compound, space group, case, theory, remark, result
SrZrPbO5, P-1, on the lattice of CaZrPbO5, r2SCAN meta-GGA, -, "lowest ω_opt(Γ) (< 0 if imaginary) -37.09 cm-1; orientationally averaged electronic relative permittivity εr,∞ 4.772; mean long-wavelength refractive index 2.184"
polar orthorhombic hafnia, Pca2_1, Ta replacing Hf neighboring Al replacing Hf, r2SCAN meta-GGA, some electrons of Al_Hf–Ta_Hf(-4) may be the host's own; Al_Hf–Ta_Hf(-4) may not be converged; some electrons of Al_Hf–Ta_Hf(-5) may be the host's own; Al_Hf–Ta_Hf(-5) may not be converged, (4-/5-) level relative to the valence band maximum 4.83 eV
pyrochlore bismuth ruthenate, -, -, r2SCAN meta-GGA, -, magnitude of e²qQ/h at the Ru site 90.2 MHz; highest-frequency Ru NQR line 26.9 MHz
Rb3Ge2I7, I4/mmm, -, r2SCAN+rVV10, -, normalized first moment of the occupied I 5p projected density of states about the VBM -2.36 eV